First-principles data

DFT-PBEsol predicts that Ga2InNi3 (0001) (#191) (nonmagnetic calculation) has a vacuum work function of 4.27 eV.

DFT (r2SCAN) predicts that a (100) film of TiWCu (about 8 Å thick (on the ordered crystal's own axes), with Ni for the outermost Cu) has a vacuum work function of 3.88 eV.